First-principles data

BaCu6Al5 in I-42d
functional: r2SCAN
cell volume (Z = 4): 744.0 Å³

Ca2AgGa in Fm-3m
functional: LDA
cell volume V: 363.4 Å³
number of formula units Z: 4

HoMn2Ge2 in I4/mmm
functional: r2SCAN
cell volume V: 178.5 Å³
number of formula units Z: 2
volume per atom: 17.85 Å³

Ba2Ir2CoRhB4 in C222
functional: rev-vdW-DF2
conventional cell volume (Z = 2): 336.8 Å³

GeHf2N4 in P21/m
functional: PET-OMat-S (machine-learned potential)
volume of the conventional unit cell (Z = 2): 208.8 Å³
volume per atom: 14.91 Å³

Ge3Si in Pmma
functional: GFN1-xTB (tight binding)
unit cell volume (8 atoms): 190.0 Å³

δ-AuSn
functional: PBE
volume of the unit cell: 95.50 Å³
number of atoms in the cell: 4
volume per atom: 23.88 Å³

PbZnSn2Se4 in Pmmm
functional: r2SCAN
volume of the conventional unit cell: 205.0 Å³
number of atoms in the cell: 8

Co4InO8 in C2/m
functional: r²SCAN+U
cell volume (26 atoms): 278.2 Å³
volume per atom: 10.70 Å³

SnSi3 in I-42d
functional: GFN1-xTB (tight binding)
volume of the unit cell: 280.6 Å³
number of formula units Z: 4

Cu3Al in I4/mmm
functional: HSE12
unit cell volume (Z = 2): 99.76 Å³

HfSnO4 in Cmmm
functional: sX-LDA
volume of the unit cell (Z = 2): 139.9 Å³
volume per atom: 11.66 Å³

GeV4Te8 in F-43m
functional: r²SCAN+rVV10
unit cell volume (52 atoms): 1375 Å³

Sr4BiP2 in I-42d
functional: r²SCAN+rVV10
cell volume V: 865.2 Å³
number of formula units Z: 4

ordered Hg0.5Zn0.5Te in P3m1
functional: SevenNet-l3i5 (machine-learned potential)
unit-cell volume: 132.6 Å³
number of atoms in the cell: 4
volume per atom: 33.15 Å³

Sb4S5 in P21
functional: rVV10
unit cell volume (18 atoms): 524.7 Å³
volume per atom: 29.15 Å³